DFT results

monoclinic Mg3CdS3Se (Cm) by AM05 => unit cell volume 386.6 Å³, number of formula units Z 2, volume per atom 24.16 Å³
Mg12TeS11 (Pmmm) by DFT-r2SCAN => unit cell volume (24 atoms) 440.4 Å³
orthorhombic VWAs2 (Pmc2_1) by MACE-MPA-0 (machine-learned potential) => unit cell volume (Z = 2) 126.8 Å³, volume per atom 15.85 Å³
cubic HfO2 (Fm-3m) by DFT (LDA) => unit cell volume (12 atoms) 124.3 Å³, volume per atom 10.36 Å³